[Stillinger-Weber (force field)] ordered CdSe0.5Te0.5 (P3m1, No. 156): conventional cell volume = 122.9 Å³, number of atoms in the cell = 4
[r2SCAN+rVV10] ordered Mg0.5Zn0.5S (P-4m2, No. 115): unit-cell volume = 83.44 Å³, number of atoms in the cell = 4
[DFT-PBE] tin magnesium selenide SnMgSe2 (R-3m, No. 166): unit cell volume (hexagonal axes, 12 atoms) = 295.6 Å³
[SevenNet-0 (machine-learned potential)] intermetallic ZrAgGa (C2/m, No. 12): unit cell volume = 226.7 Å³, number of atoms in the cell = 12
[DFT (r2SCAN)] In2Al3AsBi4 (R3m, No. 160): conventional cell volume (hexagonal axes, 30 atoms) = 979.2 Å³, volume per atom = 32.64 Å³
[DFT-PBE] potassium iodate (P1, No. 1): volume of the conventional unit cell (Z = 4) = 373.8 Å³
[DFT (r2SCAN)] SrAsH (R3m, No. 160): volume of the conventional unit cell (hexagonal axes) = 201.7 Å³, number of formula units Z = 3
[DFT (r2SCAN)] Zr4Ru2N (Fd-3m): volume of the conventional unit cell (112 atoms) = 1889 Å³
[r2SCANh] Lu2Ni2O7 (Fd-3m): unit cell volume (88 atoms) = 902.0 Å³, volume per atom = 10.25 Å³
[DFT (r2SCAN)] Sc2NbC2 (C2/c): unit cell volume = 293.6 Å³, number of atoms in the cell = 20
[DFT (r2SCAN)] W2Cu (Fmmm): conventional cell volume (Z = 4) = 175.8 Å³
[r2SCAN+U] silver magnesium molybdenum oxide Ag6MgMo10O33 (P1, No. 1): cell volume V = 683.5 Å³, number of atoms in the cell = 50
[PET-OMat-S (machine-learned potential)] Cu5NiSn2 (Amm2): unit cell volume = 226.1 Å³, number of atoms in the cell = 16, volume per atom = 14.13 Å³
[DFT (r2SCAN)] Sr4Cu2ScInO6Se2 (P2_1/m, No. 11): cell volume V = 530.2 Å³, number of formula units Z = 2, volume per atom = 16.57 Å³
[DFT (r2SCAN)] beryllium selenide (P4_2/mnm, No. 136): volume of the conventional unit cell = 144.5 Å³, number of atoms in the cell = 8, volume per atom = 18.06 Å³
[DFT-PBEsol] BeSnS2 (P3m1): conventional cell volume (Z = 1) = 86.51 Å³